Calculated properties

At the GGA-PBEsol level, rhenium (Re) [Pm-3n] shows a volume of the conventional unit cell (8 atoms) of 118.3 Å³.
At the r²SCAN+U level, TiV9O25 (titanium vanadium oxide) [P21/m] shows a volume of the conventional unit cell of 872.2 Å³ and a number of atoms in the cell of 70.